Calculated properties

La4Sb2PS (P2/m) was studied in r2SCAN+rVV10, where its calculated SOC-corrected band gap equals 0.00 eV.
Within HISS, the (100) surface of Fr2HgF2Cl2 (I4/mmm) (9.9 Å film) is found to have a calculated E_gap of 4.67 eV.